PbZnTe2 [R3m] | rVV10 | unit-cell volume (hexagonal axes) 429.4 Å³ | number of formula units Z 3
Zn4P2SbAs5 [Cm] | GGA-PBEsol | volume of the unit cell (24 atoms) 533.5 Å³
In4GaAlNP5 [Cm, #8] | PET-MAD-S 1.6 (machine-learned potential) | conventional cell volume (Z = 2) 530.1 Å³
BaH2 [Fm-3m] | SevenNet-l3i5+D3(BJ) (machine-learned potential) | volume of the conventional unit cell (Z = 4) 251.0 Å³
ZrFeGa5 [P4/mmm, #123] | r²SCAN | unit cell volume (7 atoms) 113.0 Å³ | volume per atom 16.14 Å³
ordered AlP0.25Sb0.75 [R3m, #160] | GGA-PBEsol | cell volume (hexagonal axes) 647.3 Å³ | number of atoms in the cell 24 | volume per atom 26.97 Å³
SrMgAl4 [P6/mmm, #191] | PBEsol+D3 | unit cell volume (6 atoms) 129.5 Å³ | volume per atom 21.59 Å³
Sc2Rh4Pd2B [I4/mmm] | GGA-PBEsol | unit-cell volume (Z = 2) 252.8 Å³ | volume per atom 14.04 Å³
Pt2Ga [P6_3/mmc, #194] | GGA-PBEsol | unit cell volume 88.80 Å³ | number of formula units Z 2 | volume per atom 14.80 Å³
MgAlSbTe [Cm, #8] | GGA-PBEsol | unit-cell volume (8 atoms) 250.1 Å³
ScMnCo4 [P-6m2, #187] | r²SCAN | unit cell volume 80.76 Å³ | number of formula units Z 1
ordered Cu4Sn0.5Ge0.5 [P422, #89] | PBEsol+SOC | cell volume (10 atoms) 138.4 Å³